Q: What does optPBE-vdW give for C₄H₅N₃O₂ [P1]?
A: The unit cell volume is 135.1 Å³ and the number of formula units Z is 1.

Task: estimate the vdW-DF2 result for Mg₃GaC [Pm3̄m].
Answer: volume of the unit cell 88.16 Å³ and number of atoms in the cell 5

Task: estimate the SevenNet-l3i5 (machine-learned potential) result for MoRuNi₂ [C2/m].
Answer: unit cell volume 102.4 Å³ and number of atoms in the cell 8

Task: estimate the mBEEF result for Hf2Cu2GeSiAs2 [P-4m2].
Answer: cell volume V 125.2 Å³, number of formula units Z 1 and volume per atom 15.66 Å³

Task: estimate the r2SCAN result for cristobalite-type germanium dioxide [P4₁2₁2].
Answer: volume of the conventional unit cell 176.2 Å³ and number of atoms in the cell 12

Q: What does r2SCAN give for VCo₂Ru [Cmcm]?
A: The unit cell volume is 189.0 Å³ and the number of formula units Z is 4.

Task: estimate the r2SCAN result for Ra2AcSbO6 [R-3].
Answer: unit cell volume (hexagonal axes) 520.5 Å³ and number of atoms in the cell 30

Q: What does r2SCAN give for cesium strontium bromide [Pnma]?
A: The unit cell volume (20 atoms) is 821.2 Å³.